CuRaNaF$_{6}$ in P312, No. 149
functional: r2SCAN meta-GGA
distance to the next valence band of its spin: 0.00 eV

MnCaF$_{4}$ in P4/nbm, No. 125
functional: r2SCAN+U
distance to the next valence band of its spin: 0.00 eV

CaPaP$_{2}$O$_{8}$ in P$\bar{1}$, No. 2
functional: r2SCAN meta-GGA
distance to the next valence band of its spin: 0.00 eV

InCuNa$_{2}$F$_{7}$ in Pnma, No. 62
functional: r2SCAN meta-GGA
distance to the next valence band of its spin: 0.00 eV